Computed values

According to a dielectric-dependent hybrid+SOC, the interface of SrxPb1−xTiO3 (x = 0.5) with KNbxSb1−xO3 (x = 0.75), strained to SrTiO3 (001) has a hole barrier from the first layer into the second of 1.431 eV, a calculated first layer's gap of 2.535 eV and a calculated second layer's gap of 3.339 eV.

At the HSE06+SOC level, GaN/In0.0625Al0.25Ga0.6875N on GaN(0001) (remark: this method failed a lab check: barrier for holes) shows a hole barrier from the first layer into the second of 0.141 eV.

According to HSE06+SOC, the interface of Zn0.5Cd0.25Mg0.25S0.25Se0.4375Te0.3125 with InP, strained to InP (110) has a hole barrier from the first layer into the second of -0.327 eV, a calculated first layer's gap of 1.964 eV and a calculated second layer's gap of 1.384 eV.

According to a dielectric-dependent hybrid+SOC, the interface of KNbO3 with SrTiO3, strained to KNbO3 (001) has a hole barrier from the first layer into the second of -0.169 eV, a calculated first layer's gap of 2.889 eV and a calculated second layer's gap of 3.355 eV.

At the HSE06+SOC level, the interface of Hg0.5Mg0.5Se0.9375Te0.0625 with In0.375Al0.625As0.1875Sb0.8125, strained to InAs (110) shows a hole barrier from the first layer into the second of -1.07 eV, a calculated first layer's gap of 1.28 eV and a calculated second layer's gap of 1.18 eV.

According to a dielectric-dependent hybrid+SOC, the interface of Ba0.5Pb0.5Zr0.75Ti0.25O3 with LaAlxLu1−xO3 (x = 0.5), strained to CaZrO3 (001) has a hole barrier from the first layer into the second of 0.464 eV, a calculated first layer's gap of 3.537 eV and a calculated second layer's gap of 6.455 eV.

At the a dielectric-dependent hybrid+SOC level, the interface of LaScO3 with BaSnO3, strained to BaSnO3 (001) shows a hole barrier from the first layer into the second of 0.493 eV, a calculated first layer's gap of 6.04 eV and a calculated second layer's gap of 3.03 eV.

According to a dielectric-dependent hybrid+SOC, the interface of LaxY1−xLuO3 (x = 0.5) with SrHfO3, strained to BaSnO3 (001) has a hole barrier from the first layer into the second of 0.877 eV, a calculated first layer's gap of 6.418 eV and a calculated second layer's gap of 6.383 eV.

According to a dielectric-dependent hybrid+SOC, the interface of β-AlInxGa1−xO3 (x = 0.5) with β-Al0.25In0.5Ga1.25O3, strained to β-AlIn0.5Ga0.5O3 (001) (remark: this method failed a lab check: barrier for holes) has a hole barrier from the first layer into the second of -0.206 eV.

At the a dielectric-dependent hybrid+SOC level, β-AlIn0.25Ga0.75O3/β-Ga2O3 on β-Al0.25Ga1.75O3(−201) (remark: this method failed a lab check: barrier for holes) shows a hole barrier from the first layer into the second of -0.017 eV.

At the HSE06+SOC level, the interface of Cd0.9375Mg0.0625S0.5625Te0.4375 with InAs, strained to InAs (110) shows a hole barrier from the first layer into the second of -0.544 eV, a calculated first layer's gap of 1.407 eV and a calculated second layer's gap of 0.300 eV.

According to HSE06+SOC, Al0.875Ga0.125N/Al0.625Ga0.375N on AlN(0001) (remark: this method failed a lab check: barrier for holes) has a hole barrier from the first layer into the second of -0.248 eV.

According to HSE06+SOC, the interface of InxGa1−xAs (x = 0.75) with In0.25Al0.6875Ga0.0625As, strained to In0.25Al0.75As (001) has a hole barrier from the first layer into the second of 0.514 eV and a calculated first layer's gap of 0.468 eV.

According to a dielectric-dependent hybrid+SOC, the interface of PbTiO3 with CaSnxGe1−xO3 (x = 0.5), strained to CaTiO3 (001) has a hole barrier from the first layer into the second of 2.10 eV, a calculated first layer's gap of 2.16 eV and a calculated second layer's gap of 5.02 eV.

According to a dielectric-dependent hybrid+SOC, the interface of β-(AlxGa1−x)2O3 (x = 0.375) with β-(AlxGa1−x)2O3 (x = 0.125), strained to β-Al0.75Ga1.25O3 (010) (remark: this method failed a lab check: barrier for holes) has a hole barrier from the first layer into the second of 0.008 eV.